Calculated properties

r²SCAN+U predicts that orthorhombic Tl₂NiO₄ (Ima2, orthorhombic) has a nearest neighbours (Ni–O) of 2.01 Å and a nearest neighbours (Tl–O) of 2.27 Å.
r²SCAN predicts that tetragonal La₂NiPd₃Sb₄ (P4̄m2, tetragonal) has a nearest neighbours (Pd–Sb) of 2.61 Å, a nearest neighbours (Ni–Sb) of 2.64 Å and a nearest neighbours (La–Ni) of 3.39 Å.
r²SCAN predicts that monoclinic NiPd₄In (C2/m, monoclinic) has a nearest neighbours (Ni–Pd) of 2.73 Å, a nearest neighbours (Pd–In) of 2.73 Å and a nearest neighbours (Pd–Pd) of 2.73 Å.
r²SCAN gives tetragonal CaZnAl₃ (I4̄m2, tetragonal) a nearest neighbours (Al–Al) of 2.56 Å, a nearest neighbours (Zn–Al) of 2.62 Å and a nearest neighbours (Ca–Al) of 3.25 Å.